Y5CoSe4 [I4/m] | r²SCAN | energy above hull 30 meV/atom | cohesive energy 5.20 eV/atom | states at Fermi level 0.13 per eV per atom | unenhanced Sommerfeld coefficient 3.0 mJ/(mol K²) | density 5.61 g/cm³
sodium chromium neptunium oxide (Na2CrNpO6) [P2_1/c] | r²SCAN | energy above hull 87 meV/atom | cohesive energy 5.17 eV/atom | states at Fermi level 0.03 per eV per atom | unenhanced Sommerfeld coefficient 0.7 mJ/(mol K²) | density 6.14 g/cm³ | formation energy with spin-orbit coupling -2.497 eV/atom
RhGe13Si17P [P1] | r²SCAN | energy above hull 76 meV/atom | cohesive energy 4.33 eV/atom | states at Fermi level 0.02 per eV per atom | unenhanced Sommerfeld coefficient 1.6 mJ/(mol K²) | density 3.86 g/cm³
Sm-type elemental terbium (Tb) | r²SCAN | energy above hull 0.0 meV/atom | states at Fermi level 0.86 per eV per atom | unenhanced Sommerfeld coefficient 2.02 mJ/(mol K²) | density 8.11 g/cm³ | net moment without 4f moments 0.00 μB per formula unit; vs lab value: Tb (P63/mmc): Sommerfeld coefficient = 4.3 mJ/(mol K²); Tb (hexagonal, P63/mmc): density = 8.27 g/cm³ (293 K)
W8Mo intermetallic [I4/mmm] | r²SCAN | energy above hull 8 meV/atom | cohesive energy 7.70 eV/atom | states at Fermi level 0.39 per eV per atom | unenhanced Sommerfeld coefficient 8.28 mJ/(mol K²) | density 18.19 g/cm³ | formation energy with spin-orbit coupling 0.011 eV/atom
zirconium nitride (Zr8N7) [C2/m] | r²SCAN | energy above hull 1 meV/atom | cohesive energy 7.11 eV/atom | states at Fermi level 0.30 per eV per atom | unenhanced Sommerfeld coefficient 10.6 mJ/(mol K²) | density 7.11 g/cm³
silver nickel platinum oxide (Ag3Ni3PtO8) [C2/m] | r2SCAN+U | energy above hull 44 meV/atom | states at Fermi level 0.23 per eV per atom | unenhanced Sommerfeld coefficient 8.2 mJ/(mol K²) | density 7.25 g/cm³ | formation energy with spin-orbit coupling -0.743 eV/atom
SrNiGa3 intermetallic [Cmcm] | r²SCAN | energy above hull 57 meV/atom | cohesive energy 3.47 eV/atom | states at Fermi level 0.31 per eV per atom | unenhanced Sommerfeld coefficient 3.65 mJ/(mol K²) | density 6.24 g/cm³